r2SCAN meta-GGA predicts that NbRuAu in Cmcm has an energy above hull of 39 meV/atom, a cohesive energy of 5.57 eV/atom, a states at Fermi level of 0.42 per eV per atom, an unenhanced Sommerfeld coefficient of 3.00 mJ/(mol K²), a density of 13.26 g/cm³ and a formation energy with spin-orbit coupling of -0.198 eV/atom.
r2SCAN meta-GGA predicts that La2Ni3RhSb4 in P-4m2 has an energy above hull of 14 meV/atom, a cohesive energy of 4.52 eV/atom, a states at Fermi level of 0.50 per eV per atom, an unenhanced Sommerfeld coefficient of 11.8 mJ/(mol K²), a density of 8.39 g/cm³ and a formation energy with spin-orbit coupling of -0.775 eV/atom.
r2SCAN meta-GGA predicts that CaLa2Ni9 in R-3m has an energy above hull of 21 meV/atom, a cohesive energy of 4.52 eV/atom, a states at Fermi level of 0.56 per eV per atom, an unenhanced Sommerfeld coefficient of 15.8 mJ/(mol K²) and a density of 7.94 g/cm³.
r2SCAN meta-GGA predicts that Ta3NiB7 in Cmcm has an energy above hull of 132 meV/atom, a cohesive energy of 7.09 eV/atom, a states at Fermi level of 0.30 per eV per atom, an unenhanced Sommerfeld coefficient of 7.7 mJ/(mol K²), a density of 11.32 g/cm³ and a formation energy with spin-orbit coupling of -0.551 eV/atom.
r2SCAN+rVV10 gives RuSn6Bi2 in P-62m an energy above hull of 119 meV/atom, a cohesive energy of 3.58 eV/atom, a states at Fermi level of 0.48 per eV per atom, an unenhanced Sommerfeld coefficient of 10.26 mJ/(mol K²), a density of 8.63 g/cm³ and a formation energy with spin-orbit coupling of 0.054 eV/atom.
r2SCAN meta-GGA gives Nb4CuSi in P4/mcc an energy above hull of 52 meV/atom, a cohesive energy of 6.00 eV/atom, a states at Fermi level of 0.85 per eV per atom, an unenhanced Sommerfeld coefficient of 12.06 mJ/(mol K²) and a density of 7.93 g/cm³.
r2SCAN meta-GGA gives V2ZnAl in P4/mmm an energy above hull of 0.0 meV/atom, a cohesive energy of 3.87 eV/atom, a states at Fermi level of 0.31 per eV per atom, an unenhanced Sommerfeld coefficient of 2.96 mJ/(mol K²) and a density of 5.68 g/cm³.
r2SCAN meta-GGA predicts that MgAg3ZnGa in P21/m has an energy above hull of 52 meV/atom, a cohesive energy of 2.49 eV/atom, a states at Fermi level of 0.25 per eV per atom, an unenhanced Sommerfeld coefficient of 3.48 mJ/(mol K²) and a density of 7.86 g/cm³.
r2SCAN meta-GGA gives LaIrInGa4 in P4/mmm an energy above hull of 46 meV/atom, a cohesive energy of 4.13 eV/atom, a states at Fermi level of 0.30 per eV per atom, an unenhanced Sommerfeld coefficient of 4.90 mJ/(mol K²), a density of 8.46 g/cm³ and a formation energy with spin-orbit coupling of -0.578 eV/atom.
r2SCAN meta-GGA predicts that ScPtAu2 in I-4m2 has an energy above hull of 41 meV/atom, a cohesive energy of 4.94 eV/atom, a states at Fermi level of 0.29 per eV per atom, an unenhanced Sommerfeld coefficient of 2.68 mJ/(mol K²), a density of 15.46 g/cm³ and a formation energy with spin-orbit coupling of -0.803 eV/atom.
r2SCAN meta-GGA predicts that TbPdAs in Pnma has an energy above hull of 0.0 meV/atom, a states at Fermi level of 0.016 per eV per atom, an unenhanced Sommerfeld coefficient of 0.12 mJ/(mol K²) and a density of 9.76 g/cm³.
r2SCAN+rVV10 gives AgBiSnSe4 in Imma an energy above hull of 39 meV/atom, a cohesive energy of 3.20 eV/atom, a states at Fermi level of 0.04 per eV per atom, an unenhanced Sommerfeld coefficient of 0.70 mJ/(mol K²), a density of 6.45 g/cm³ and a formation energy with spin-orbit coupling of -0.295 eV/atom.
r2SCAN+U predicts that Ac2MnScO6 in P4/mmm has an energy above hull of 49 meV/atom, a states at Fermi level of 0.06 per eV per atom, an unenhanced Sommerfeld coefficient of 1.3 mJ/(mol K²), a density of 8.21 g/cm³ and a formation energy with spin-orbit coupling of -3.411 eV/atom.
PBEsol+DMFT gives MgNi2 in Pnma (on the lattice of MgPd2) an electronic heat capacity coefficient γ of 17.652 mJ/(mol K²).
PBEsol+DMFT predicts that gamma-TiAl in P4/mmm has an electronic heat capacity coefficient γ of 8.554 mJ/(mol K²).
PBEsol+DMFT predicts that Hf5Mo in Cmmm (on the lattice of Ta5Mo) has an electronic heat capacity coefficient γ of 16.566 mJ/(mol K²).
PET-MAD, harmonic, at constant volume, on a structure that the potential relaxed and DFT didn't predicts that Zn2AuSbO6 in Pbam has a harmonic heat capacity at 298 K by a learned potential of 191 J/(mol K).
r2SCAN meta-GGA gives Ta6AlSi in Pm-3 an energy above hull of 132 meV/atom, a cohesive energy of 7.22 eV/atom, a states at Fermi level of 1.28 per eV per atom, an unenhanced Sommerfeld coefficient of 24.16 mJ/(mol K²), a density of 13.95 g/cm³ and a formation energy with spin-orbit coupling of -0.229 eV/atom.
r2SCAN, quasi-harmonic to first order, at constant pressure, with the electrons' part, if any gives ZrSn3O8 in Pmmm a heat capacity at constant pressure at 300 K by r2SCAN of 226 J/(mol K).
r2SCAN meta-GGA predicts that Mg2RuO4 in P4122 has a vibrational entropy (50 K) of 3.5 J/(mol K), a vibrational entropy (100 K) of 16.8 J/(mol K), a vibrational entropy (200 K) of 60.9 J/(mol K), a vibrational entropy (298 K) of 105.7 J/(mol K), a vibrational entropy (600 K) of 208.6 J/(mol K) and a vibrational entropy (1000 K) of 293.3 J/(mol K).
r2SCAN+U predicts that LiCoAsO4 in Pnma has a vibrational entropy (50 K) of 6.3 J/(mol K), a vibrational entropy (100 K) of 29.4 J/(mol K), a vibrational entropy (200 K) of 84.0 J/(mol K), a vibrational entropy (298 K) of 130.9 J/(mol K), a vibrational entropy (600 K) of 233.8 J/(mol K) and a vibrational entropy (1000 K) of 317.8 J/(mol K).
r2SCAN meta-GGA predicts that Sc2Al3Ge2 in C2/m has an energy above hull of 30 meV/atom, a cohesive energy of 4.32 eV/atom, a states at Fermi level of 0.31 per eV per atom, an unenhanced Sommerfeld coefficient of 5.11 mJ/(mol K²) and a density of 4.26 g/cm³.
r2SCAN meta-GGA predicts that CuZnP2O7 in P-1 has an isochoric heat capacity (50 K) of 28 J/(mol K), an isochoric heat capacity (100 K) of 75 J/(mol K), an isochoric heat capacity (200 K) of 141 J/(mol K), an isochoric heat capacity (298 K) of 180 J/(mol K), an isochoric heat capacity (600 K) of 238 J/(mol K) and an isochoric heat capacity (1000 K) of 258 J/(mol K).
r2SCAN meta-GGA predicts that Pt4GaAl3 in R3 has an energy above hull of 10 meV/atom, a cohesive energy of 5.54 eV/atom, a states at Fermi level of 0.17 per eV per atom, an unenhanced Sommerfeld coefficient of 3.20 mJ/(mol K²), a density of 13.24 g/cm³ and a formation energy with spin-orbit coupling of -0.967 eV/atom.
r2SCAN meta-GGA gives Ta2NbP in Cmcm an energy above hull of 13 meV/atom, a cohesive energy of 7.11 eV/atom, a states at Fermi level of 0.41 per eV per atom, an unenhanced Sommerfeld coefficient of 3.88 mJ/(mol K²), a density of 12.29 g/cm³ and a formation energy with spin-orbit coupling of -0.682 eV/atom.
r2SCAN, harmonic predicts that Sc2Ir2GeSi in Pmc21 (element: Ge) has a ratio of the lowest phonon gap's upper edge to its lower (1 if there is no gap) by r2SCAN of 1.09, a zero-point energy by r2SCAN of 37.9 meV per atom, a vibrational entropy at 298 K by r2SCAN of 177.0 J/(mol K), a mean frequency of Ge's vibrations by r2SCAN of 203 cm⁻¹, a mean force constant of Ge by r2SCAN of 194 N/m and a root-mean-square displacement of Ge along one axis at 0 K by r2SCAN of 0.0368 Å.
PBEsol+DMFT predicts that SrCaIr2Fe2Si4 in C222 (on the lattice of SrCaIr2Fe2Ge4) has an electronic heat capacity coefficient γ of 22.55 mJ/(mol K²).
PBEsol+DMFT gives IrCo4(101) surface in I4/mmm (7.6 Å film) an electronic heat capacity coefficient γ of 90.00 mJ/(mol K²).
PBEsol+DMFT gives Ti6Co5Cu(001) surface in Immm (6.3 Å film) an electronic heat capacity coefficient γ of 37.16 mJ/(mol K²).
PBEsol+DMFT predicts that Rh5Co in P4/mmm has an electronic heat capacity coefficient γ of 36.654 mJ/(mol K²).
r2SCAN meta-GGA gives EuAu3 in Cmcm an energy above hull of 0.0 meV/atom, a cohesive energy of 3.79 eV/atom, a states at Fermi level of 0.47 per eV per atom, an unenhanced Sommerfeld coefficient of 4.40 mJ/(mol K²), a density of 14.02 g/cm³ and a formation energy with spin-orbit coupling of -0.682 eV/atom.
PBEsol+DMFT gives Ta4FeP in P4/mcc (+1.2% biaxial strain in the (001) plane) an electronic heat capacity coefficient γ of 13.326 mJ/(mol K²).